DFT results

Formula	Space group	Case	Theory	Result
HgLi$_{2}$SiTe$_{4}$	I$\bar{4}$2m	temperature: 600, bands: hse06, carriers: electrons, doping: 19	AMSET without the carriers' screening of phonons (r2SCAN's bands fitted to HSE06's, with spin-orbit coupling)	AMSET-calculated electron mobility μ$_{e}$ at 600 K 61 cm²/Vs; electron drift mobility along the second-best axis at T = 600 K from AMSET 72 cm²/Vs; relative contribution of polar optical phonons to electron scattering in the pure crystal at 600 K 91 %; electron POP scattering rate at 600 K (undoped crystal) 122.4 per ps; μ$_{e}$ (n = 10¹⁹ cm⁻³, 600 K, AMSET) 55 cm²/Vs; electrical conductivity σ calculated with AMSET for 10¹⁹ cm⁻³ electron doping at 600 K 87 S/cm
bismuth oxysulfide	Pnnm	-	AMSET without the carriers' screening of phonons (r2SCAN's bands fitted to HSE06's, with spin-orbit coupling)	AMSET-calculated electron mobility μ$_{e}$ at 600 K 42 cm²/Vs; AMSET-calculated power factor (PF) at 600 K, maximised over electron concentration 2.7 μW/(cm K²); AMSET-predicted Seebeck coefficient α at 600 K for 10¹⁹ cm⁻³ electron doping -199 μV K⁻¹; peak dimensionless figure of merit for electron carriers at 600 K with an assumed phonon thermal conductivity κ$_{ph}$ 0.14; electron drift mobility along the second-best axis at T = 600 K from AMSET 50 cm²/Vs; electron POP scattering rate at 600 K (undoped crystal) 168.7 per ps
CuBeGaSe3	Cm	-	AMSET without the carriers' screening of phonons (r2SCAN's bands fitted to HSE06's, with spin-orbit coupling)	AMSET-calculated electron mobility μ$_{e}$ at 600 K 148 cm²/Vs; AMSET-calculated power factor (PF) at 600 K, maximised over electron concentration 12.7 μW/(cm K²); AMSET-predicted Seebeck coefficient α at 600 K for 10¹⁹ cm⁻³ electron doping -246 μV K⁻¹; peak dimensionless figure of merit for electron carriers at 600 K with an assumed phonon thermal conductivity κ$_{ph}$ 0.49; electron drift mobility along the second-best axis at T = 600 K from AMSET 144 cm²/Vs; electron POP scattering rate at 600 K (undoped crystal) 45.7 per ps